Computed values

1. Cu3Al3Ge8Se14 (C2): r2SCAN DOS effective mass of electrons m_de 2.02 m_0, electron effective mass in the lightest direction 0.28 m_0, effective electron mass m_n* in the direction of largest mass 3.49 m_0, energy separation to the next conduction band at the CBM 0.14 eV, hole DOS mass 1.11 m_0, effective hole mass m_h* along the direction of smallest mass 1.04 m_0
2. Cs2Cu2TiS4 (P42/mcm): PBE calculated density 4.14 g/cc, cohesion energy 3.97 eV atom⁻¹